Calculations on Ca2Cd3 (P4/mbm) (wavelength: 633, thickness: 10) with PBE, for the best-conducting or the mean polarisation yield an Epl of the lowest plasmon mode (best-conducting or average polarization) of 8.05 eV.
With r2SCAN+rVV10, at 0 K, by one route, we obtain for Ag2CdO(CO3) (Pmn21) a spontaneous polarization Ps of 15.7 μC/cm2.
With r2SCAN+rVV10, we obtain for CuScTe2 (P3m1) an electron density-of-states effective mass of 1.90 m0, a lightest principal electron mass of 0.60 m0, a m*e along the heaviest axis of 0.83 m0, a splitting between the lowest and next conduction bands at the conduction band minimum of 1.25 eV, a hole DOS mass of 1.13 m0 and a minimum eigenvalue of the hole effective-mass tensor of 0.19 m0.
Calculations on Na3Tl (Pm-3n) with r²SCAN yield a crystal density of 3.83 g/cm3, an E_hull (compound itself excluded from the hull) of 26 meV atom⁻¹, a cohesive energy of the solid of 1.41 eV atom⁻¹ and a density of states at the Fermi level of 0.46 per eV per atom.
Calculations on Ta3N4 (P21/m) with PBE yield a cell volume per atom of 10.4 Å³/atom.
With r2SCAN+D4, we obtain for LaAcMo2N6 (Pmc21) a ΔEf of -1.15 eV atom⁻¹.
Calculations on ZrTe2Br5 (C2/m) with r²SCAN yield a mean screening shift of the Te 3d5/2 core level of 0.83 eV.
Calculations on BAsO3 (Cc) with HSE06, on the structure from r2SCAN yield an optical dielectric constant ε∞ calculated with HSE06 of 2.86.